DFT results

1. CdZn5S6 [#156]: r2SCAN+rVV10 unit cell volume (Z = 1) 242.8 Å³
2. CuAlSiO4 [#148]: r2SCAN+U conventional cell volume (hexagonal axes) 1513 Å³, number of formula units Z 18
3. α-germanium monoselenide: vdW-DF3-opt2 unit cell volume 186.1 Å³, number of formula units Z 4, volume per atom 23.26 Å³
4. Hf4C3 [R-3m]: GGA-PBEsol unit cell volume (hexagonal axes, Z = 3) 291.9 Å³
5. BaCaTi2O6 [#99]: PW91 volume of the unit cell 126.2 Å³, number of formula units Z 1, volume per atom 12.62 Å³
6. Rb3LiPd2O4 [#10]: r²SCAN volume of the conventional unit cell 192.8 Å³, number of atoms in the cell 10
7. wurtzite InAs [P63mc]: LDA unit cell volume (Z = 2) 108.8 Å³, volume per atom 27.19 Å³
8. NiRuTaTe2 [#1]: r2SCAN+rVV10 cell volume (Z = 4) 407.4 Å³
9. Ga3NPSb [#8]: GGA-PBEsol unit cell volume (12 atoms) 227.2 Å³
10. NiAgO2 [#10]: optPBE-vdW cell volume V (8 atoms) 96.18 Å³, volume per atom 12.02 Å³
11. Fe3V5O12 [#1]: r2SCAN+U unit-cell volume (20 atoms) 203.0 Å³
12. Zr2Co2Al [#71]: GGA-PBEsol cell volume V (Z = 2) 155.2 Å³
13. TaNbCo2Si2 [#115]: r²SCAN unit-cell volume 87.60 Å³, number of formula units Z 1
14. In3NP2 [#156]: LDA volume of the conventional unit cell (6 atoms) 129.0 Å³, volume per atom 21.50 Å³
15. Nb3VO8 [#47]: r²SCAN cell volume V 138.3 Å³, number of atoms in the cell 12
16. Y6CrGe [#81]: r²SCAN unit cell volume (Z = 4) 924.2 Å³
17. La3GeS2 [#71]: r2SCAN+SOC conventional cell volume 329.9 Å³, number of atoms in the cell 12
18. 2H-tungsten diselenide: optB86b-vdW unit-cell volume 123.7 Å³, number of atoms in the cell 6
19. Zn2TiO4 (zinc orthotitanate) [#74]: HSE volume of the conventional unit cell (Z = 4) 303.2 Å³
20. kyawthuite (bismuth antimonate): revPBE volume of the conventional unit cell 343.7 Å³, number of formula units Z 4, volume per atom 14.32 Å³
21. LuU2O2Se3 [#139]: r²SCAN unit cell volume 336.0 Å³, number of formula units Z 2
22. Ag2InGaO4 [#162]: MACE-MPA-0 (machine-learned potential) volume of the conventional unit cell 333.8 Å³, number of formula units Z 3
23. Ga2GeTe [#122]: PET-OMat-S (machine-learned potential) volume of the conventional unit cell 444.9 Å³, number of atoms in the cell 16
24. Ba7As3N2 [#139]: PET-MAD-S 1.6 (machine-learned potential) cell volume (24 atoms) 777.8 Å³
25. MoNbRu2 [#139]: PET-MAD-S 1.6 (machine-learned potential) cell volume 121.6 Å³, number of atoms in the cell 8, volume per atom 15.20 Å³
26. CaAl2Si2 [P-3m1]: vdW-DF-C09 unit cell volume (Z = 1) 104.1 Å³
27. Hf2TiS2Se4 [#164]: optPBE-vdW cell volume 216.9 Å³, number of atoms in the cell 9
28. HfTi3O8 [P3m1]: GGA-PBE (remark: doubtful) cell volume V (12 atoms) 312.6 Å³
29. KVCl6 [F-43m]: r²SCAN unit cell volume (32 atoms) 910.8 Å³
30. MnCoP4 [#10]: HSE volume of the conventional unit cell (Z = 1) 75.84 Å³
31. Ti3BeB5 [#155]: r²SCAN unit cell volume (hexagonal axes) 239.5 Å³, number of formula units Z 3, volume per atom 8.870 Å³
32. LuRh3B2 [#191]: GGA-PBE unit cell volume 78.49 Å³, number of formula units Z 1